Simulation summary

rVV10 gives Nb2ReS4Se2 in P3m1, #156 (remark: doubtful; another spin order may be lower) a magnetic moment of 0.81 μB/formula unit.